Simulation summary

1. Y2Th5O13 [P1, no. 1]: r2SCAN theoretical density 8.51 g/cm^3, cohesive energy (E_coh) 7.78 eV per atom
2. TmMnCo2Si2 [Pmn21, no. 31]: r2SCAN (remark: 4f moments left out) net spin moment 0.70 μB/atom
3. alpha-germanium monosulfide, ultrathin sheet, 5-layer-thick film: PBE+rVV10L cleaving energy 0.49 J m-2
4. tetragonal PdO [P42/mmc], at 15 GPa: PBEsol modulus of rigidity (Hill average) 27.85 GPa, isotropic Young's modulus in the Voigt–Reuss–Hill (VRH) scheme 80.55 GPa, elastic stiffness coefficient c11 309.4 GPa, elastic stiffness coefficient c12 160.8 GPa, elastic stiffness coefficient c13 251.2 GPa, elastic stiffness coefficient c33 447.6 GPa
5. Sn3PF3 [R3c, no. 161]: r2SCAN computed band gap 1.64 eV
6. Ca5Sn2S8 [Immm]: r2SCAN net spin moment 0.00 μB/atom
7. ordered AlP0.5As0.5 [R3m, no. 160]: HSE06 computed direct gap E_g,dir 3.020 eV
8. Hf3Rh3Ge2Sb [P-62m, no. 189]: r2SCAN E_f -0.86 eV per atom